We ran PBE+D3(BJ) on perovskite KZnF$_3$ (under 12 GPa pressure) and found that its calculated band gap E$_g$ is 4.5 eV. When ordered Ge$_{0.5}$Si$_{0.5}$Cl$_2$ (Amm2) is calculated with r2SCAN+rVV10, the density ρ is 2.26 g/cc, the energy relative to competing phases is 206 meV/atom and the E$_{coh}$ per atom is 3.40 eV per atom. When CuFeBr4 (P-42c) is calculated with r2SCAN+rVV10, the max. AM spin splitting is 0.22 eV, the average altermagnetic spin splitting is 0.045 eV and the E(lowest non-altermagnetic order) − E(lowest altermagnetic order) is 1.8 meV per magnetic atom. We ran WC on VMoC (R3m) (remark: doubtful: it includes the strain energy of another functional's geometry) and found that its formation energy is -0.3 eV per atom. Experiment gives HgI2 (P42/nmc) a density of 6.36 g/cm³ (α) and a cohesive energy of 91.1 kcal/mol, or 1.32 eV per atom (298 K). When red HgI$_2$ is calculated with r2SCAN+rVV10, the density ρ is 6.25 g/cc, the energy relative to competing phases is -67 meV/atom and the E$_{coh}$ per atom is 1.54 eV per atom. We ran HSE on RbAuF4 (I4/mcm) and found that its calculated direct gap E$_g$^dir is 4.74 eV. In the lab, SnO2 (P42/mnm) shows a band gap of 3.6 eV (n-type). We ran HSE06@PBE on rutile SnO$_2$ (-2.4% (001) biaxial strain, out-of-plane dimension fixed) and found that its calculated band gap E$_g$ is 3.2 eV. When NiWMoAl (F-43m) is calculated with r²SCAN, the longitudinal sound velocity v$_l$ (polycrystalline) is 5.338 km s⁻¹, the aggregate shear-wave velocity V$_S$ is 2.417 km s⁻¹ and the Debye temperature Θ$_D$ from the average sound velocity is 334.6 K. We ran GGA-PBE on ordered W$_{0.75}$Mo$_{0.25}$O$_3$ (Pmm2) (+2.25% (001) biaxial strain, out-of-plane dimension fixed) and found that its E(ε) − E(0) is 20.68 meV/atom and its ⟨σ$_∥$⟩ (tension positive) is 10.27 GPa. When NiMnN (P4/mmm) is calculated with r2SCAN+rVV10, the density ρ is 6.98 g/cc, the energy relative to competing phases is 251 meV/atom, the E$_{coh}$ per atom is 4.58 eV per atom and the total DOS at the Fermi energy is 0.46 per eV per atom. In experiments on GeSe (orthorhombic, Pnma) at ambient pressure, the density is 5.6 g/cm³ (298 K). When GeSe (Ibam) (under 2 GPa pressure) is calculated with r²SCAN, the density ρ is 5.419 g/cc, the average nearest-neighbor distance is 2.536 Å and the minimum nearest-neighbour distance for Ge is 2.536 Å. When AsTeBr (C2/m) is calculated with r2SCAN+rVV10, the mean atomic volume is 29 Å^3/atom. When Na$_2$CaCu$_3$O$_6$ (C2/m) is calculated with r²SCAN, the mean atomic volume is 12 Å^3/atom. When MgPdBr$_6$ (Pnn2) is calculated with r2SCAN+rVV10, the mean atomic volume is 26 Å^3/atom. We ran GGA-PBE on GdLuN$_2$ (R$\bar{3}$m) and found that its density ρ is 10.33 g/cc, its energy relative to competing phases is 15 meV/atom, its E$_{coh}$ per atom is 6.25 eV per atom and its total DOS at the Fermi energy is 0.03 per eV per atom. When CdFeF$_4$ (P2/c) (start: HSE06) is calculated with spin-polarised G₀W₀@HSE06, the HSE06+G0W0 offset of the lowest empty d level above the conduction band minimum is 2.59 eV.